Q: What does r2SCAN shifted to the HSE06 gap give for magnesium hexafluorotitanate (#148)?
A: The onset of direct absorption at 1 per μm is 7.06 eV, the calculated onset above band gap is 0.03 eV, the onset of direct absorption at 10 per μm is 7.24 eV, the direct absorption at 589 nm is 0.00 per μm and the efficiency of an ideal solar cell 0.5 μm thick by direct absorption is 0.0 %.

Task: estimate the r2SCAN+rVV10 shifted to the HSE06 gap result for C₁₄H₁₈Cl₂N₂Pt (#14).
Answer: onset of direct absorption at 1 per μm 4.20 eV, calculated onset above band gap 0.15 eV, onset of direct absorption at 10 per μm 4.49 eV, direct absorption at 589 nm 0.00 per μm and efficiency of an ideal solar cell 0.5 μm thick by direct absorption 0.0 %

Task: estimate the r2SCAN shifted to the HSE06 gap result for silicon dioxide (#74).
Answer: onset of direct absorption at 1 per μm 9.13 eV, calculated onset above band gap 1.96 eV, onset of direct absorption at 10 per μm 9.50 eV, direct absorption at 589 nm 0.00 per μm and efficiency of an ideal solar cell 0.5 μm thick by direct absorption 0.0 %

Task: estimate the r2SCAN shifted to the HSE06 gap result for KNpO2(NO3)3 (C2/c).
Answer: onset of direct absorption at 1 per μm 4.81 eV, calculated onset above band gap 1.20 eV, onset of direct absorption at 10 per μm 5.20 eV, direct absorption at 589 nm 0.00 per μm and efficiency of an ideal solar cell 0.5 μm thick by direct absorption 0.0 %